First-principles data

When an atomically thin sheet of 3R-niobium diselenide (thickness of 4 layers) is calculated with PBE+D3(BJ), the cleavage energy is 0.64 J m⁻². We ran LDA on an atomically thin sheet of black arsenic (thickness of 5 layers) and found that its cleavage energy is 0.44 J m⁻². When an atomically thin sheet of CdI2-type germanium diiodide (P-3m1) (thickness of 2 layers) is calculated with rev-vdW-DF2, the cleavage energy is 0.22 J m⁻². We ran PET-OMat-S+D3(BJ) (machine-learned potential) on an atomically thin sheet of orthorhombic antimony triselenide (Pnma) (thickness of 2 layers) and found that its cleavage energy is 0.53 J m⁻². We ran LDA on an atomically thin sheet of orthorhombic carbon (Fmmm) (thickness of 2 layers) and found that its cleavage energy is 0.13 J m⁻². We ran PET-OMAD-S+D3(BJ) (machine-learned potential) on an atomically thin sheet of monoclinic AlCuI4 (C2/m) (1 ML) and found that its cleavage energy is 0.45 J m⁻². When an atomically thin sheet of monoclinic BiSb5Te9 (Cm) (1 ML) is calculated with PET-OMAD-S+D3(BJ) (machine-learned potential), the cleavage energy is 0.78 J m⁻². When an atomically thin sheet of rhombohedral In2SeTe (R3m) (1 ML) is calculated with PBE+D3(BJ), the cleavage energy is 0.31 J m⁻².